DFT results

HSE06+D3(BJ) predicts that monoclinic VSnSe3Te in Pm, monoclinic has a calculated electronic band gap of 0.0 eV.

DFT (r2SCAN) gives hexagonal AuTaS2 in P-6m2, hexagonal a mean Au on-site force constant of 99 N/m, a mean Ta on-site force constant of 347 N/m and a mean S on-site force constant of 240 N/m.

r2SCAN+rVV10 predicts that monoclinic Fr4As2O5 in Cm, monoclinic has a nearest-neighbour As–O distance of 1.73 Å and a nearest-neighbour Fr–O distance of 2.97 Å.

r2SCAN+U predicts that tetragonal Ra2Fe2O5 in P4/mmm, tetragonal has an energy above hull (E_hull) of 45 meV atom⁻¹, a ρ of 7.87 g cm⁻³ and a heat of formation with spin-orbit effects included of -2.199 eV per atom.

r2SCAN+rVV10 gives tetragonal LiTlBr4 in I-4, tetragonal a shear modulus of 5.4 GPa, a Young's modulus of 14.0 GPa, a Poisson's ratio ν of 0.30, a ρ of 4.69 g cm⁻³, a K of 11.6 GPa and a universal anisotropic index of 1.7.

r2SCAN+SOC predicts that K2Na2P2S6 in C2/m has a valence-band spin splitting of 0.00 meV, a k-linear spin-splitting coefficient of the valence band of 0.00 eV Å, a conduction-band spin splitting of 0.00 meV and a SOC-induced spin-splitting parameter α (conduction band) of 0.00 eV Å.

hybrid DFT (HSE06) gives orthorhombic NaAlHfO4 in Pnma, orthorhombic a net magnetic moment μ of 0.0 μB/atom.

DFT (r2SCAN) predicts that rhombohedral Zr2AgZn16 in R3m, rhombohedral has a L* of 77, a CIELAB red-green coordinate a* of 2, a yellowness (b*) of -2 and a CIELAB chroma C* of 3.

DFT (r2SCAN) predicts that orthorhombic BaV2O6 (barium metavanadate) in C222, orthorhombic has a ρ of 3.92 g cm⁻³, an energy relative to competing phases of -12 meV atom⁻¹ and an energy of cohesion of 6.00 eV per atom.

r2SCAN+rVV10 gives Sr6SbP3 in P21/m an effective electron mass at 7° to the [10−1] direction of 0.41 m_0, an electron effective mass along [010] of 0.42 m_0 and an effective electron mass at 9° to the [101] direction of 0.61 m_0.

HSE06+SOC predicts that monoclinic Sr3Al2Ge4 in C2/m, monoclinic has a Seebeck coefficient along the most conductive principal axis at room temperature without doping of 1 μV K⁻¹, a Seebeck coefficient along the most conductive principal axis at 600 K without doping of -48 μV K⁻¹, a Seebeck coefficient along the most conductive principal axis at 900 K without doping of -79 μV K⁻¹, a S (undoped, second-best conducting axis, 300 K) of 30 μV K⁻¹, a S (undoped, second-best conducting axis, 600 K) of 69 μV K⁻¹ and a S (undoped, second-best conducting axis, 900 K) of 87 μV K⁻¹.

r2SCAN with HSE06 band edges gives the point defect Eu(Mg) in olivine-type Mg2SiSe4 (direct coordinates 0.23 0.25 0.49, Wyckoff symbol 4c) a (+/0) donor level above the valence band of 0.86 eV and a (+/0) donor level below the conduction band of 2.21 eV.

DFT (r2SCAN) gives NiPdAuIn in Pmmm an intraband plasma frequency of 3.72 eV, a root mean square (RMS) electron velocity on the Fermi surface of 6.41 ×10⁵ m/s, a bulk resistivity × electron mean free path of 23.7 ×10⁻¹⁶ Ω m², a minimum unscreened plasma frequency of 3.27 eV, an ω_p,max of 4.34 eV and a resistivity scaling figure of merit ρλ for the best axis of 18.4 ×10⁻¹⁶ Ω m².

DFT (r2SCAN) predicts that La on Al's site next to Zr on Al's site in α-Al2O3 in R-3c (remark: some electrons of La_Al–Zr_Al(-2) may be the host's own) has a (-/2-) double acceptor level above the valence band of 7.22 eV.

vdW-DF-cx predicts that orthorhombic CaO2 (calcium peroxide) in Immm, orthorhombic (pressurized to 10 GPa) has a V/N of 12 Å³ per atom.

r2SCAN+rVV10 gives hexagonal Rb5AgAs2 in P6_3/mmc, hexagonal an electron DOS effective mass of 0.24 m_0, a conduction-band effective DOS at room temperature of 2.9e+18 cm^-3, a ΔE to next CB of 0.76 eV, an effective mass of holes of 2.2 m_0, a valence band DOS mass of 4.2 m_0 and an effective density of states in the valence band at room temperature of 2.2e+20 cm^-3.

vdW-DF-C09 gives cubic Ba4Pt in Pm-3m, cubic a lowest Γ-point phonon frequency excluding acoustic modes (imaginary reported as negative) of 31.08 cm-1.

DFT (r2SCAN) gives orthorhombic Ba3NiO4 in Pbam, orthorhombic an electronic part of the relative permittivity (ε_el) of 6.11, a wavenumber of the lowest optical phonon at the Γ point of -32 cm-1 and a maximum zone-center phonon frequency with LO-TO splitting of 541 cm-1.

DFT (LDA) predicts that YP5 in P21/m (+0.8% uniaxial strain along [010]) (remark: doubtful: the gap is so narrow that the bands may be crossed or inverted) has a calculated lowest direct bandgap of 0.677 eV.

r2SCAN+rVV10 gives F-43m ZnTe(110) on P-4m2 InGaAs2(112) [zincblende (110)], coincidence cell 2 (remark: not checked against measurements) a VBM of ZnTe relative to InGaAs2 of -0.12 eV and a CBM of ZnTe relative to InGaAs2 of 1.23 eV.

DFT (r2SCAN) gives Sc4CoNi2Rh in R-3m a local magnetic moment on Co of 1.42 μB, a local magnetic moment on Ni of 0.50 μB and a local magnetic moment on Rh of 0.21 μB.

DFT (r2SCAN) predicts that the (001) surface of La3NiPd in C2/m (ending in Pd over La) has an isotropic part of the surface stress tensor (positive for tension) of 0.3 N/m.

DFT-PBEsol gives monoclinic Cd2ZnTe3 in C2, monoclinic a transverse elastic wave velocity in the polycrystal of 1.695 km s⁻¹ and an elastic-constant Debye temperature T_D of 178.3 K.

r2SCAN shifted to the HSE06 gap predicts that trigonal RbNaOsF6 in P312, trigonal has a n(E ⊥ c) at 589 nm of 1.47 and a refractive index for 589 nm light polarised parallel to the c-axis of 1.45.